Computed values

compound & symmetry & functional & remark & result \\
\hline
K3Cr2P3S12 & No. 14 & r2SCAN0 & it relaxed far from the starting structure & spin moment of Cr 2.84 μB \\
strontium trisulfide & No. 113 & r2SCAN & - & shear modulus 25.6 GPa; Young's modulus 64.0 GPa; Poisson ratio 0.25; density 3.38 g/cm³; hydrostatic bulk modulus 42.3 GPa; universal anisotropy index 0.72 \\
C18H14FNO2 & No. 2 & r2SCAN + SOC & - & valence spin splitting 0.00 meV; valence spin splitting coefficient α 0.00 eV Å; conduction spin splitting 0.00 meV; conduction spin splitting coefficient α 0.00 eV Å \\
Ca2ZnIn2 & No. 12 & r2SCAN & - & reflectance (450 nm) 52 %; reflectance (550 nm) 59 %; reflectance (633 nm) 61 %; reflectance (650 nm) 62 % \\